Y3Sc3IrSi2 in P-62m
functional: r²SCAN
cell volume per atom: 22.6 A^3/atom